Simulation summary

When MgCdZn2S4 (I-42m) is calculated with r2SCAN+rVV10, the E_form is -1.08 eV atom⁻¹.